Computed values

formula  symmetry  system  method  result
NaCoPO4  P21/c  at 300 K  r2SCAN+U  50% thermal conductivity accumulation frequency at 100 nm grain size 48 cm^-1
Lu3AlO6  R-3  at 600 K  r2SCAN  50% thermal conductivity accumulation frequency at 100 nm grain size 64 cm^-1; 90% thermal conductivity accumulation frequency at 100 nm grain size 152 cm^-1
CdI2-type VI$_2$  -  T/K = 300  r2SCAN+U+rVV10  50% thermal conductivity accumulation frequency at 100 nm grain size 55 cm^-1; 90% thermal conductivity accumulation frequency at 100 nm grain size 81 cm^-1
cubic AgCr$_4$SnSe$_8$ (silver chromium tin selenide)  F$\bar{4}$3m  T/K = 600  r2SCAN  50% thermal conductivity accumulation frequency at 100 nm grain size 42 cm^-1; 90% thermal conductivity accumulation frequency at 100 nm grain size 113 cm^-1